Computed values

According to AM05, Zr3In2Al (P4/mmm) has a volume of the conventional unit cell (6 atoms) of 122.1 Å³.
At the Stillinger-Weber (force field) level, CdZnTe2 (P3m1) shows a unit-cell volume of 124.1 Å³ and a number of formula units Z of 1.